Simulation summary

We ran DFT (PBE) on CdSnMoO6 (P312, No. 149) and found that its cell volume (9 atoms) is 119.8 Å³ and its volume per atom is 13.31 Å³. We ran r²SCANh on TiP2Se6 (R3, No. 146) and found that its conventional cell volume (hexagonal axes) is 738.2 Å³ and its number of formula units Z is 3. When HfCuAg2 (P4/nmm, No. 129) is calculated with r2SCAN meta-GGA, the conventional cell volume (48 atoms) is 816.0 Å³. When ZnSnAsP (I2_12_12_1, No. 24) is calculated with r2SCAN meta-GGA, the volume of the unit cell (Z = 4) is 382.2 Å³ and the volume per atom is 23.89 Å³. When BaSrHfS4 (Cmmm, No. 65) is calculated with DFT (PBEsol), the unit-cell volume is 724.6 Å³ and the number of atoms in the cell is 28. When InZnAs2 (P2/m, No. 10) is calculated with HSE06 hybrid DFT, the volume of the unit cell is 86.76 Å³, the number of formula units Z is 1 and the volume per atom is 21.69 Å³. When K2NaLiSSe (Pmm2) is calculated with r2SCAN meta-GGA, the unit cell volume (6 atoms) is 151.9 Å³ and the volume per atom is 25.32 Å³. When SrAg5 (P6/mmm, No. 191) is calculated with r2SCAN meta-GGA, the unit cell volume is 129.8 Å³ and the number of atoms in the cell is 6. When FrCuO (Cmcm) is calculated with r2SCAN meta-GGA, the unit-cell volume (Z = 4) is 325.6 Å³. We ran RPBE on B2 CoAl (Pm-3m, No. 221) and found that its unit cell volume (2 atoms) is 23.74 Å³ and its volume per atom is 11.87 Å³. When NiRh3Pt2 (P4/mmm, No. 123) is calculated with r2SCAN meta-GGA, the unit cell volume is 82.74 Å³, the number of formula units Z is 1 and the volume per atom is 13.79 Å³. When Er2Mn2O7 (Fd-3m, No. 227) is calculated with r2SCAN meta-GGA, the conventional cell volume (Z = 8) is 951.3 Å³. We ran SCAN+rVV10 on Mg2AlSn (I4/mmm, No. 139) and found that its volume of the conventional unit cell is 166.3 Å³ and its number of atoms in the cell is 8. When LaTi2Co2 (Fmmm, No. 69) is calculated with r2SCAN meta-GGA, the volume of the conventional unit cell is 352.2 Å³ and the number of formula units Z is 4. When Lu3Zr4O12 (R3, No. 146) is calculated with r2SCAN meta-GGA, the cell volume (hexagonal axes, Z = 3) is 713.1 Å³. When Ta3VC4 (Cmmm, No. 65) is calculated with DFT (PBE), the volume of the conventional unit cell (Z = 2) is 172.0 Å³. When WMnAl (I4mm) is calculated with HISS, the volume of the unit cell (Z = 2) is 79.78 Å³. When ZnTe (P3m1, No. 156) is calculated with PET-OMAD-S (machine-learned potential), the unit-cell volume is 560.2 Å³ and the number of formula units Z is 10. When Y2Sc4AsS5 (P1, No. 1) is calculated with r2SCAN meta-GGA, the unit cell volume (Z = 1) is 232.9 Å³. We ran PET-OMat-S (machine-learned potential) on WCrO6 (P4/mmm, No. 123) and found that its unit cell volume is 110.3 Å³, its number of atoms in the cell is 8 and its volume per atom is 13.79 Å³. We ran r2SCAN meta-GGA on RhPtCu3 (C2/m, No. 12) and found that its volume of the unit cell is 257.4 Å³, its number of atoms in the cell is 20 and its volume per atom is 12.87 Å³. We ran PET-MAD-S 1.6 (machine-learned potential) on Nb6CuP2 (P-62m, No. 189) and found that its unit cell volume is 144.1 Å³ and its number of formula units Z is 1. We ran DFT (PBEsol) on IrPdSi2 (Pmn2_1, No. 31) and found that its unit cell volume is 114.4 Å³ and its number of atoms in the cell is 8. When Ga4AlP5 (Imm2) is calculated with DFT (PBEsol), the unit cell volume is 403.6 Å³ and the number of atoms in the cell is 20. We ran MACE-MPA-0 (machine-learned potential) on AlMo (Cmmm, No. 65) and found that its unit cell volume (4 atoms) is 61.14 Å³. When Si2GeO6 (C2, No. 5) is calculated with PET-MAD-S 1.6 (machine-learned potential), the unit cell volume is 233.9 Å³ and the number of atoms in the cell is 18. When YInOSe2 (P4/nmm) is calculated with r²SCAN+D3(BJ)-ATM, the unit cell volume (Z = 2) is 209.9 Å³. When Ta2O5 (Pmmn, No. 59) is calculated with MACE-MPA-0 (machine-learned potential) (remark: doubtful), the unit cell volume (Z = 2) is 198.8 Å³ and the volume per atom is 14.20 Å³. When L12 Pd3Au (Pm-3m, No. 221) is calculated with DFT (PBE), the unit cell volume (Z = 1) is 64.05 Å³. When In(OH)3 (R-3, No. 148) is calculated with HSE06+D3, the unit-cell volume (hexagonal axes, 84 atoms) is 745.1 Å³. When YTe3 (I4_1/amd, No. 141) is calculated with r²SCAN+rVV10, the cell volume is 961.3 Å³ and the number of formula units Z is 8. When Mg2SnTe3 (Immm, No. 71) is calculated with DFT (PBEsol), the unit cell volume is 333.2 Å³ and the number of formula units Z is 2.